Calculated properties

r²SCAN predicts that Ti2SiAs3 [P-4m2] has a magnetic moment of 0.00 μB per formula unit. r²SCAN predicts that Ag1 Ga1 S4 Zn2 [Pmn2<sub>1</sub>] has a total magnetic moment of 0.00 μB/formula unit. GGA-PBE gives VAlO3 [R32] (remark: other calculations of this phase find no net moment) a total magnetic moment of 2.0 μB/formula unit. PBEsol+SOC predicts that Na2CaMnP2O8 [P-3m1] (remark: another spin order may be lower) has a magnetic moment per formula unit of 5.00 μB.